DFT results

LaInTe2 (R3m), -1% uniaxial strain along [11-20]
functional: HSE06
calculated lowest direct bandgap: 1.960 eV

K2S3 (Cmc21), +2.4% uniaxial strain along [100]
functional: r2SCAN
calculated lowest direct bandgap: 1.594 eV

CdTiTeO6 (P-31c)
functional: HSE06
calculated lowest direct bandgap: 4.313 eV

ordered Mg0.25Hg0.75S (No. 156), +6.75% shear strain between [1-100] and [0001]
functional: HSE06
calculated lowest direct bandgap: 0.945 eV
E(ε) − E(0): 5.688 meV per atom
shear stress σ_s: 1.077 GPa

Ruddlesden–Popper Sr3Ti2O7 (No. 139), +1.6% biaxial strain in the (001) plane, other dimensions held
functional: HSE06
calculated lowest direct bandgap: 3.667 eV

KNaLiVSe4 (No. 82)
functional: HSEsol
calculated lowest direct bandgap: 1.857 eV

HgZn3S3Se (No. 160), (11-20) slab, 7.8 Å film
functional: HSE06
calculated lowest direct bandgap: 2.632 eV

Mg2Zn3Se4Te (No. 160)
functional: HSE06
calculated lowest direct bandgap: 1.544 eV

cesium lithium scandium chloride (Cs2LiScCl6) (No. 225)
functional: SCAN
calculated lowest direct bandgap: 4.314 eV

cesium scandium telluride (CsScTe2) (No. 40)
functional: TPSS
calculated lowest direct bandgap: 1.730 eV

NbPO5 (No. 129)
functional: WC
calculated lowest direct bandgap: 3.479 eV

In2Ga2P3As (Cmm2), on the lattice of In2Ga2P3Sb
functional: M06-SX
calculated lowest direct bandgap: 1.145 eV

rubidium potassium lanthanum bromide (RbK2LaBr6) (No. 146), on the lattice of RbK2LaI6
functional: M05
calculated lowest direct bandgap: 5.942 eV

barium phosphide (BaP3) (No. 12)
functional: HSE06
calculated lowest direct bandgap: 1.333 eV

MgCdZnS3 (R3m), -1% uniaxial strain along [11-20]
functional: HSE06
calculated lowest direct bandgap: 2.857 eV

NiAs-type BaO, +2% biaxial strain in the (10-10) plane, other dimensions held
functional: vdW-DF2
calculated lowest direct bandgap: 2.558 eV
experimental value: unstrained BaO (NaCl type, Fm-3m): smallest direct gap 3.98 eV (single crystal, 2 K, direct gap at X point)